Calculated properties

Li2BeSiO4 [Pc] by HSE06 -> calculated energy band gap 8.0 eV
CaNiSi3 [I4mm, no. 107] by BLYP (remark: doubtful: it includes the strain energy of another functional's geometry) -> heat of formation -0.3 eV per atom
Ti2Pd [P4/nmm] by r²SCAN (remark: doubtful) -> ħω_p,c 2.173 eV
Cs2Ra2O3 [P21/c, no. 14] by r2SCAN+rVV10 -> Cs 5p orbital occupancy per atom 5.9, barycentre of the filled part of the Cs 5p band referenced to the valence band edge Ev -8.83 eV, O 2p orbital occupancy per atom 5.4, barycentre of the filled part of the O 2p band referenced to the valence band edge Ev -1.17 eV
SrAg4Zn [P-6m2, no. 187] by GGA-PBEsol -> heat of formation -0.2 eV per atom
Sc3Mg4In [Immm] by r²SCAN -> ρλ figure of merit along the worst transport axis 36.1 ×10⁻¹⁶ Ω m²
LaAu4Al8Ge [I4/mmm, no. 139] by r²SCAN -> ρλ figure of merit along the worst transport axis 36.5 ×10⁻¹⁶ Ω m²
CaAsP [C2] by r²SCAN -> static relative permittivity 17
Sr2ZnO3 [Pnma], (101) surface, ending in Zn over O, from the bulk band edges by HSE06 -> surface electron affinity χ 1.4 eV
Sr2ZnAl3(010) surface [Cm, no. 8], outermost layer Sr2ZnAl3, subsurface Sr2ZnAl3 by r²SCAN -> work function 3.3 eV
BaCa2Cu [P4/mmm, no. 123] by r²SCAN -> EFG asymmetry parameter η at the Cu site 0.00
LiBi2TaS6 [R3, no. 146] by r²SCAN -> mean atomic volume 23 Å³/atom